DFT results

According to r2SCAN+rVV10 with HSE06 band edges, Li(Mg) in CdMgSe2 (space group R3m) (remark: further charges may be stable) has a unpaired electrons (charge 0) of 1 and a unpaired electrons (charge -1) of 0.00. According to DFT (PBEsol), CrB-type ScSi (space group Cmcm) has a density of states within about 0.4 eV of the Fermi level of 0.524 states/eV per atom. At the DFT (PBEsol) level, Cd2Zn3S2Se3 (space group R3m) shows an elastic constant C13 of 41.64 GPa, an elastic constant C33 of 113.7 GPa, an elastic constant C44 of 19.77 GPa, a Poisson's ratio (Hill average) of 0.336, a longitudinal speed of sound in a polycrystal of 4.249 km/s and a transverse speed of sound in a polycrystal of 2.113 km/s. According to MEAM (force field), Fe5Co (space group Amm2) (uniaxially strained by +2.4% along [100], zero transverse strain) has an energy relative to the unstrained cell of 6.233 meV/atom and a uniaxial stress, positive in tension of 6.902 GPa. At the DFT (r2SCAN) level, Y2Ni2Ge (space group C2/c) shows a states at the Fermi level per eV per atom of its element (Y 4d) of 0.65, a states at the Fermi level per eV per atom of its element (Ni 3d) of 0.41, a states at the Fermi level per eV per atom of its element (Ge 4s) of 0.030 and a states at the Fermi level per eV per atom of its element (Ge 4p) of 0.34. At the DFT (r2SCAN) level, Pd2Ni2Hf3As4 (space group Pm) shows a states at the Fermi level per eV per atom of its element (Hf 5d) of 0.11, a states at the Fermi level per eV per atom of its element (Ni 3d) of 0.11, a states at the Fermi level per eV per atom of its element (Pd 4d) of 0.049, a states at the Fermi level per eV per atom of its element (As 4s) of 0.003 and a states at the Fermi level per eV per atom of its element (As 4p) of 0.051. At the TASK level, a two-dimensional (2D) nanosheet of hafnium tungstate (space group P-3m1) (1 ML) shows a surface electron affinity of 4.55 eV. At the PET-OMat-S (machine-learned potential) level, Ni2MoSi2 (space group P4/mbm) shows a lowest optical phonon at the zone centre (negative if imaginary) of 78.67 cm⁻¹. At the r2SCAN with spin–orbit coupling level, Al7Co2Fe2 (space group C2/m) shows a spin magnetisation of 0.41 T. According to hybrid DFT (HSE06), scandium(III) selenide (space group R-3c) has a theoretical least direct gap of 2.13 eV, a theoretical band gap with spin-orbit coupling of 1.88 eV and a theoretical least direct gap with spin-orbit coupling of 2.00 eV. When Sc2Se3 (Fddd) is measured, the band gap is 2.13 eV. At the HSE06 with spin–orbit coupling level, p-type carriers in wurtzite-derived WZn3N4 shows a Seebeck coefficient at 600 K (doping 1e+18 per cm³) of 642 μV/K, a Seebeck coefficient at 600 K (doping 1e+19 per cm³) of 444 μV/K, a Seebeck coefficient at 600 K (doping 1e+20 per cm³) of 257 μV/K and a Seebeck coefficient at 600 K (doping 1e+21 per cm³) of 122 μV/K. According to r2SCAN shifted to the HSE06 gap, calcium thioaluminate (space group Cccm) has a refractive index at long wavelengths of 2.13, an electronic permittivity of 4.55, a refractive index at 589 nm of 2.20, a birefringence at long wavelengths of 0.065, a birefringence at 589 nm of 0.071 and a Abbe number of 26. According to Boltzmann equation in the hybrid HSE06, CoY3O6 (space group Cmc21) (temperature: 300) (remark: without scattering by spins) has a mean lattice thermal conductivity at 300 K by the Boltzmann equation in HSE06 of 3.72 W/(m K), a lattice thermal conductivity in its worst direction at 300 K by the Boltzmann equation in HSE06 of 2.69 W/(m K) and a ratio of the best direction's lattice thermal conductivity to the worst's at 300 K by the Boltzmann equation in HSE06 of 1.89. At the DFT (r2SCAN) level, GaAuLa4N (space group Cmcm) shows a colour CIELAB (L*) of 76, a colour CIELAB (a*) of 3, a colour CIELAB (b*) of 0.00 and a colour CIELAB (C*) of 3. At the r2SCAN+U level, GdZn7Ni12O31F (space group Cm) shows a volume of 9.9 Å³/atom. At the DFT (r2SCAN) level, Pb2(PO4)I (space group P21/c) shows a distance to the next valence band of 0.00 eV. According to DFT (r2SCAN), Mn2YSi2 (space group I4/mmm) has a mean energy of a set of vacancies of 2.43 eV. According to DFT (r2SCAN), V2Rh3Pt3 (space group Pm) has a shear modulus of 107 GPa, a Young's modulus of 282 GPa, a Poisson ratio of 0.32, a density of 14.7 g/cm³, a hydrostatic bulk modulus of 259 GPa and a universal anisotropy index of 0.14. At the DFT (r2SCAN) level, CuKRb2F6 (space group I4/m) shows a largest spin moment within a sphere of 1.22 μB. At the DFT (r2SCAN) level, Ag3YS3 (space group R-3) shows an electron density of states mass of 0.41 m_e, an effective density of conduction states at 300 K of 6.6e+18 per cm³, a distance to the next conduction band of 0.99 eV, a hole mass of 0.71 m_e, a hole density of states mass of 1.3 m_e and an effective density of valence states at 300 K of 3.8e+19 per cm³. At the optB88-vdW level, Ru5Nb(1 0 0) (space group Cmmm) (5.7 Å thick) shows a density of states within about 0.2 eV of the Fermi level of 1.599 states/eV per atom. According to r2SCAN+rVV10, Si20Ge14Se50S16 glass (remark: a learned potential made the glass) has a density of 3.25 g/cm³. At the hybrid DFT (HSE06) level, AlInSb2 (space group P3m1) ((0001) in-plane biaxial strain of -2.25%, no out-of-plane cell relaxation) shows a theoretical band gap of 1.19 eV. At the r2SCAN+rVV10 level, the hexagonal Ti2AlC (0001)/B1 MgO (100) interface (remark: this method failed a lab check: work of separation) shows a work of separation of 0.801 J/m². At the r2SCAN+rVV10 level, Ca6As3O (space group Cmc21) shows a magnetisation of 0.030 T and a spin polarisation at Fermi level of 28 %. According to r2SCAN with HSE06 band edges, Cr(Cu) in Cu2AgSbS4 (space group I-42m) (in the growth environment that most promotes this defect) (remark: further charges may be stable) has a formation energy with Fermi level in mid gap of 2.94 eV. At the DFT (r2SCAN) level, Zn3Au2Sr (space group C2/m) shows a mean Bader basin volume (Sr) of 20.2 Å³, a mean Bader basin volume (Au) of 28.5 Å³ and a mean Bader basin volume (Zn) of 15.4 Å³. According to r2SCAN with HSE06 band edges, Sm on Ag's site in AgI3O8 (space group Pnc2) (site 2b at 0.5 0 0.03, in equilibrium with the phases into which the crystal would decompose) (remark: further charges may be stable) has a formation energy with Fermi level in mid gap of 2.64 eV. At the DFT (r2SCAN) level, BiSc4Se2 (space group Cmcm) shows a shear modulus of 33.7 GPa, a Young's modulus of 88.3 GPa, a Poisson ratio of 0.31, a density of 5.71 g/cm³, a hydrostatic bulk modulus of 77.8 GPa and a universal anisotropy index of 0.74. At the DFT (r2SCAN) level, Sn2Mg2Se3Te (space group Cm) shows a lowest optical phonon at the zone centre (negative if imaginary) of 38.17 cm⁻¹. According to DFT (PBEsol), Ca2Ni3 (space group P-3m1) (on the lattice of Sr2Ni3) has a lowest optical phonon at the zone centre (negative if imaginary) of 70.94 cm⁻¹. At the r2SCAN+rVV10 level, In2La6NF (space group Fm-3m) shows a states at the Fermi level of 0.58 per eV per atom.